Simulation summary

According to DFT (PBEsol), monoclinic HgLi₂Se₃SnTe (space group Cm, monoclinic) has a conventional cell volume (Z = 2) of 432.7 Å³. According to HSE06+D3, triclinic F₆NbSn (space group P1̄, triclinic) has a volume of the unit cell (8 atoms) of 135.3 Å³. At the CHGNet 0.3.0 (machine-learned potential) level, HfZrTi2S8 (space group Pm) shows a volume of the conventional unit cell of 230.2 Å³ and a number of formula units Z of 1. At the DFT (PBEsol) level, rhombohedral ordered Cd₀.₈Zn₀.₂Se₀.₂Te₀.₈ (space group R3m, rhombohedral) shows a unit-cell volume (hexagonal axes) of 951.2 Å³, a number of atoms in the cell of 30 and a volume per atom of 31.71 Å³.